GeTi (space group Imm2, orthorhombic), constrained to the SnGe lattice by SevenNet-l3i5 (machine-learned potential) → lowest zone-centre optic mode frequency (negative when imaginary) -45.94 cm-1